Calculated properties

Be2 N4 Ti3 (space group R-3m) | DFT (PBE) | unit-cell volume (hexagonal axes): 231.4 Å³ | number of formula units Z: 3
WIr3O8 (space group C2/m) | PET-MAD-S 1.6 (machine-learned potential) | unit cell volume (24 atoms): 262.3 Å³
Ag1 Al5 (space group C2/m) | r2SCAN meta-GGA | cell volume V (Z = 2): 195.4 Å³ | volume per atom: 16.28 Å³
Ag1 F6 K2 Na1 (space group Fm-3m) | r2SCAN meta-GGA | cell volume V (Z = 4): 613.5 Å³ | volume per atom: 15.34 Å³